{"compound": "Mn₃Fe₂Se₆", "space_group": "P31m", "method": "r²SCAN", "density [g/cm³]": 4.46, "cohesive energy [eV/atom]": 3.74}
{"compound": "norsethite-type BaMn(CO₃)₂", "space_group": "R3̄m", "method": "r²SCAN", "density [g/cm³]": 4.06, "energy above competing phases [meV/atom]": 15, "cohesive energy [eV/atom]": 5.83}